Calculated properties

DFT (r2SCAN) predicts that hafnium iron silicide (Hf2Fe3Si4) in No. 64 has a C11 of 339 GPa, a C12 of 124 GPa, a C13 of 117 GPa, a C22 of 299 GPa, a C23 of 89.1 GPa and a C33 of 338 GPa.

DFT (r2SCAN) predicts that the Sr-Au-Zn compound SrAu9Zn2 in No. 141 has an Au 5d PDOS per atom integrated over occupied states of 9.8, an occupied Au 5d band center relative to the Fermi level of -4.60 eV, a Zn 3d PDOS per atom integrated over occupied states of 10 and an occupied Zn 3d band center relative to the Fermi level of -7.80 eV.

r2SCAN+rVV10 predicts that yttrium tin telluride (Y4SnTe4) in No. 12 (at 600 kelvin) has a median free path of the heat carriers of 22 nm, a median vg (heat carriers) of 1.8 km s⁻¹ and a median τ of heat-carrying phonons of 11 ps.

hybrid DFT (HSE06) gives barium calcium bismuth oxide (Ba2CaBiO5) in No. 36 a calculated band gap with SOC of 0.00 eV.